DFT results

Cs2TiF6(110) (Fm-3m, no. 225) (thickness t = 6.4 Å) was studied in HSE, where its avg. NN distance r_NN equals 2.127 Å, its distance between the top and bottom atomic planes of the slab equals 5.479 Å and its shortest interatomic distance d_min equals 1.841 Å.
Within r²SCAN, Fe3Co3Cu4 (P3m1, no. 156) (using the Fe3Co3Pd4 cell parameters) is found to have an avg. NN distance r_NN of 2.588 Å and a ⟨d⟩ from the Cu site to its 12 NNs of 2.655 Å.
CsRu2As2(101) (I4/mmm, no. 139) (thickness t = 3.9 Å) was studied in r²SCAN, where its avg. NN distance r_NN equals 2.635 Å, its distance between the top and bottom atomic planes of the slab equals 2.720 Å and its shortest interatomic distance d_min equals 2.335 Å.
An ultrathin sheet of KOsOCl4 (C2/m, no. 12) (1-layer-thick film) was studied in r2SCAN+D3(BJ), where its avg. NN distance r_NN equals 2.319 Å, its geometric thickness (center to center of the outermost atoms) equals 3.328 Å, its lattice parameter a equals 3.678 Å and its lattice constant b equals 7.236 Å.
RbLiBr2(100) (Immm, no. 71) (thickness t = 6.4 Å) was studied in HSE, where its avg. NN distance r_NN equals 2.674 Å, its distance between the top and bottom atomic planes of the slab equals 4.282 Å and its shortest interatomic distance d_min equals 2.383 Å.
Within HSE, YGaN2(11-20) (P3m1, no. 156) (thickness t = 5.3 Å) is found to have an avg. NN distance r_NN of 1.969 Å, a distance between the top and bottom atomic planes of the slab of 3.790 Å and a shortest interatomic distance d_min of 1.852 Å.
Cs2Pb2I2Cl3Br (Amm2) (+1.8% shear strain between [100] and [001]) was studied in HSE, where its avg. NN distance r_NN equals 3.137 Å, its shortest bond length from Br to its first coordination sphere equals 3.032 Å and its maximum first-shell Br–neighbour separation r_max equals 3.032 Å.
CuLi8 (I4/mmm, no. 139) was studied in r²SCAN (remark: doubtful), where its avg. NN distance r_NN equals 2.763 Å, its lattice parameter a equals 8.752 Å, its c lattice constant equals 4.148 Å and its ⟨d⟩ from the Cu site to its 12 NNs equals 2.817 Å.
HfZrB4 (P6/mmm) (on the lattice of HfTaB4) was studied in r²SCAN, where its avg. NN distance r_NN equals 2.021 Å and its ⟨d⟩ from the Zr site to its 12 NNs equals 2.487 Å.
In3Al2GaN5As (Cm, no. 8) (uniaxial strain ∥ [010]: -1.5%, transverse dimensions constant) was studied in r²SCAN, where its avg. NN distance r_NN equals 2.030 Å, its shortest bond length from Ga to its first coordination sphere equals 2.022 Å and its maximum first-shell Ga–neighbour separation r_max equals 2.314 Å.
Within r²SCAN, TaNb2(010) (Cmmm, no. 65) (thickness t = 20.8 Å) is found to have an avg. NN distance r_NN of 2.815 Å, a distance between the top and bottom atomic planes of the slab of 18.49 Å and a shortest interatomic distance d_min of 2.769 Å.
Within GGA-PBEsol, Ru3Co2(10-10) (P-3m1, no. 164) (thickness t = 6.8 Å) is found to have an avg. NN distance r_NN of 2.475 Å, a distance between the top and bottom atomic planes of the slab of 5.268 Å and a shortest interatomic distance d_min of 2.375 Å.
ScAgSn(10-10) (P63mc, no. 186) (thickness t = 11.8 Å) was studied in r²SCAN, where its avg. NN distance r_NN equals 2.819 Å, its distance between the top and bottom atomic planes of the slab equals 10.71 Å and its shortest interatomic distance d_min equals 2.734 Å.
Within r2SCAN+D3(BJ), an ultrathin sheet of NbTi2SnS8 (C2, no. 5) (1-layer-thick film) is found to have an avg. NN distance r_NN of 2.416 Å, a geometric thickness (center to center of the outermost atoms) of 2.869 Å, a lattice parameter a of 6.093 Å and a lattice constant b of 7.059 Å.
MgRhCu2 (I-4m2, no. 119) (using the MgAgCu2 cell parameters) was studied in r²SCAN, where its avg. NN distance r_NN equals 2.730 Å and its ⟨d⟩ from the Rh site to its 12 NNs equals 2.735 Å.
Within HSE, ScAgSe2(001) (P212121, no. 19) (thickness t = 6.5 Å) is found to have an avg. NN distance r_NN of 2.542 Å, a distance between the top and bottom atomic planes of the slab of 6.136 Å and a shortest interatomic distance d_min of 2.501 Å.
Within r²SCAN, La2Sc4Ge3O2(101) (I4/mmm, no. 139) (thickness t = 4.2 Å) is found to have an avg. NN distance r_NN of 2.369 Å, a distance between the top and bottom atomic planes of the slab of 3.354 Å and a shortest interatomic distance d_min of 2.071 Å.
Hf2IrRhPd2Ga2 (P-4m2, no. 115) (using the Hf2IrRhCo2Ga2 cell parameters) was studied in r²SCAN, where its avg. NN distance r_NN equals 2.669 Å and its ⟨d⟩ from the Pd site to its 8 NNs equals 2.671 Å.